Computed values

| Formula | Space group | Theory | Remark | Magnetic moment [μB/formula unit] |
|---|---|---|---|---|
| PrPt2 | Fd-3m | DFT (r2SCAN) | 4f moments left out | 0.00 |